Task: estimate the PBEsol result for monoclinic Ca6Se3Te2S in C2/m.
Answer: cell volume (24 atoms) 641.1 Å³ and volume per atom 26.71 Å³

Task: estimate the r2SCAN+rVV10 result for triclinic tungsten thiotetrachloride (WSCl4) in P-1.
Answer: unit cell volume (12 atoms) 307.0 Å³

Task: estimate the r2SCAN+U result for tetragonal Tl2MoCl6 in I4/mmm.
Answer: cell volume (18 atoms) 489.8 Å³

Task: estimate the PET-OMat-S (machine-learned potential) result for orthorhombic La2Co5NiCu4 in Cmmm.
Answer: cell volume (Z = 2) 357.0 Å³

Q: What does WC give for MoCu2 in Fd-3m?
A: The unit cell volume is 302.5 Å³ and the number of formula units Z is 8.

Q: What does r2SCAN give for tetragonal Ca4Hf3O10 in I4/mmm?
A: The unit cell volume (Z = 2) is 465.7 Å³.

Q: What does r2SCAN give for orthorhombic-I zirconium oxide?
A: The unit-cell volume (Z = 8) is 271.6 Å³.

Q: What does r2SCAN give for orthorhombic Sr16Ti16O47S in Fmm2?
A: The conventional cell volume is 3894 Å³ and the number of atoms in the cell is 320.

Task: estimate the r2SCAN+rVV10 result for monoclinic PrB2O4Cl in P2_1.
Answer: conventional cell volume (Z = 4) 422.1 Å³

Task: estimate the MACE-MPA-0 (machine-learned potential) result for monoclinic FeCrSi2 in P2_1.
Answer: unit cell volume (8 atoms) 94.26 Å³

Task: estimate the PBE result for monoclinic SrPSe3 in P2_1/c.
Answer: unit cell volume 556.1 Å³ and number of atoms in the cell 20

Task: estimate the r2SCAN result for tetragonal Nd2BiHfO4 in P4/mmm.
Answer: unit-cell volume 139.6 Å³ and number of formula units Z 1

Task: estimate the PET-OMat-S (machine-learned potential) result for cubic Sr2FeOsO6 in Fm-3m.
Answer: unit-cell volume 501.3 Å³ and number of formula units Z 4

Q: What does r2SCAN+rVV10 give for tetragonal AgAl2Te4 in P-42m?
A: The unit-cell volume (Z = 1) is 218.2 Å³.

Task: estimate the LDA result for hexagonal ZrMoC2 in P-6m2.
Answer: conventional cell volume 44.02 Å³ and number of atoms in the cell 4

Q: What does CHGNet 0.3.0 (machine-learned potential) give for rhombohedral AlBN2 in R3m?
A: The unit cell volume (hexagonal axes) is 97.90 Å³ and the number of formula units Z is 3.

Q: What does MACE-MPA-0 (machine-learned potential) give for Sc2GeN in P63/mmc?
A: The cell volume (Z = 2) is 123.8 Å³.

Q: What does PET-OMat-S (machine-learned potential) give for tetragonal Rh2CoAl3 in P4/mmm?
A: The unit cell volume (6 atoms) is 77.41 Å³ and the volume per atom is 12.90 Å³.

Q: What does SevenNet-0 (machine-learned potential) give for 15R-silicon carbide?
A: The unit-cell volume (hexagonal axes, Z = 15) is 314.9 Å³.

Q: What does PBEsol give for tetragonal La2Ag3Sn6 in I4mm?
A: The unit cell volume (Z = 2) is 549.6 Å³.

Q: What does r2SCAN+D3(BJ)-ATM give for tetragonal Sr5O4 in I4/m?
A: The cell volume V (18 atoms) is 359.0 Å³.

Q: What does PET-MAD-S 1.6 (machine-learned potential) give for tetragonal Rb2AgIrCl6 in I4/m?
A: The conventional cell volume is 515.4 Å³ and the number of atoms in the cell is 20.

Task: estimate the r2SCAN result for rhombohedral KNa2AlF6 in R3.
Answer: volume of the unit cell (hexagonal axes, 30 atoms) 379.5 Å³ and volume per atom 12.65 Å³

Task: estimate the PET-MAD-S 1.6 (machine-learned potential) result for orthorhombic Hf3Ti2W in Cmmm.
Answer: unit cell volume 235.5 Å³ and number of formula units Z 2